Simulation summary

Task: estimate the r2SCAN+rVV10 with HSE06 band edges result for a Pnma GdScO3 (110)/Fm-3m Li2O (111) junction (remark: 4f levels left out).
Answer: VBM of GdScO3 relative to Li2O -0.55 eV and CBM of GdScO3 relative to Li2O -0.93 eV

Task: estimate the r2SCAN+rVV10 with HSE06 band edges result for an Immm RbO (001)/P4/mmm K2PdCl4 (201) junction.
Answer: VBM of RbO relative to K2PdCl4 1.72 eV and CBM of RbO relative to K2PdCl4 2.17 eV

Task: estimate the r2SCAN+rVV10 with HSE06 band edges result for Fm-3m K2Pt(110) on Fd-3m La2Zr2O7(110).
Answer: VBM of K2Pt relative to La2Zr2O7 2.61 eV and CBM of K2Pt relative to La2Zr2O7 -1.12 eV

Task: estimate the r2SCAN+rVV10 with HSE06 band edges result for a P42/nmc ZrO2 (101)/R-3m Bi2Te2Se (0001) junction.
Answer: VBM of ZrO2 relative to Bi2Te2Se -2.60 eV

Task: estimate the r2SCAN+rVV10 with HSE06 band edges result for a C2/c Bi2Se3O10 (110)/P-4m2 Ga2AsP (100) [zincblende (110)] junction.
Answer: VBM of Bi2Se3O10 relative to Ga2AsP -2.72 eV

Task: estimate the r2SCAN+rVV10 with HSE06 band edges result for a R-3m LaCuO2 (01-12)/Cmcm BaCu4S3 (011) junction.
Answer: VBM of LaCuO2 relative to BaCu4S3 -1.26 eV and CBM of LaCuO2 relative to BaCu4S3 1.69 eV

Q: What does r2SCAN+rVV10 with HSE06 band edges give for a Fd-3m Ge (100)/P63/mmc WSe2 (0001) junction?
A: The VBM of Ge relative to WSe2 is 0.823 eV and the CBM of Ge relative to WSe2 is 0.0787 eV.

Q: What does r2SCAN+rVV10 with HSE06 band edges give for Pnma SnS(100) on C2/m CuNbO3(021)?
A: The VBM of SnS relative to CuNbO3 is 1.03 eV.